Task: estimate the r2SCAN result for GaMoZr$_2$ (P4/mmm).
Answer: shear modulus 48.4 GPa, Young's modulus E 130 GPa, Poisson ratio 0.34, crystal density 7.70 g/cm³, bulk modulus (K) 132 GPa and universal elastic anisotropy (A$_U$) 0.14

Task: estimate the r2SCAN result for CrFeRh (I4mm).
Answer: calculated electronic band gap 0.0 eV

Task: estimate the r2SCAN result for Y6PtAg5 (Cmmm).
Answer: absorptive part of the interband relative permittivity at 3 eV 5.1 and absorptive part of the interband relative permittivity at 5 eV 6.7

Task: estimate the HSE06 + SOC result for electrons in Ca2GaGeP (P21/m).
Answer: Seebeck coefficient at 600 K and a carrier concentration of 1e+19 cm⁻³ -366 uV/K, Seebeck coefficient at 600 K and a carrier concentration of 1e+20 cm⁻³ -250 uV/K and Seebeck coefficient at 600 K and a carrier concentration of 1e+21 cm⁻³ -86 uV/K

Task: estimate the r2SCAN+rVV10 result for CrMn$_2$Te$_6$ (P$\bar{3}$1m).
Answer: elastic modulus c$_{11}$ 73.2 GPa, elastic modulus c$_{12}$ 22.3 GPa, elastic modulus c$_{13}$ 26.8 GPa, elastic modulus c$_{33}$ 36.5 GPa, elastic modulus c$_{44}$ 10.8 GPa and elastic modulus c$_{15}$ 7.7 GPa

Task: estimate the r2SCAN result for antifluorite potassium hexachloropalladate(IV) (remark: has imaginary modes).
Answer: high-frequency dielectric constant 3.61, vibrational part of the static dielectric constant 3.96, refractive index n 1.90, birefringence Δn 0.000, below-gap reflectance 0.096 and α$_e$ 25.8 Å³ per formula unit

Q: What does PBEsol+U give for UV2 (P6/mmm)?
A: The electronic density of states near the Fermi level (within about 0.2 eV) is 2.398 states/eV per atom and the mean Fermi speed is 1.985 10⁵ m/s.

Task: estimate the r2SCAN result for Y2Ni4RhGe3 (P-4m2).
Answer: absorptive part of the interband relative permittivity at 3 eV 8.9 and absorptive part of the interband relative permittivity at 5 eV 7.3

Task: estimate the r2SCAN result for Au$_3$CaGe (I4mm).
Answer: plasma energy 5.63 eV, rms Fermi velocity ⟨v_F²⟩^(1/2) 8.48 ×10⁵ m/s, ρλ 13.6 ×10⁻¹⁶ Ω m², smallest intraband plasma frequency 5.51 eV, largest principal value of ω$_p$ 5.69 eV and resistivity × MFP along the best axis 12.9 ×10⁻¹⁶ Ω m²

Q: What does r2SCAN+rVV10 with HSE06 band edges give for Te$_\text{As}$ in As$_3$Ge$_3$Rb (Pnma) (multiplicity 4, Wyckoff letter c, fractional position 0.12, 0.25, 0.42) (remark: further charges may be stable)?
A: The full width at half maximum of the emission band at room temperature for hole capture at charge -1 is 0.35 eV.

Task: estimate the r2SCAN+rVV10 result for Ruddlesden-Popper Ca$_3$Ti$_2$O$_7$ (100) with a fcc Cu (100) overlayer (remark: this method failed a lab check: work of separation).
Answer: separation work 1.01 J m⁻²

Q: What does r2SCAN with HSE06 band edges give for Si$_\text{Al}$ in Al$_2$B$_2$CaO$_7$ (R$\bar{3}$c) (in the growth regime where the defect forms most readily)?
A: The charge-state +1 formation energy (E$_F$ at the VB maximum) is -3.43 eV, the charge-state 0 formation energy (E$_F$ at the VB maximum) is 1.62 eV and the charge-state -1 formation energy (E$_F$ at the VB maximum) is 7.89 eV.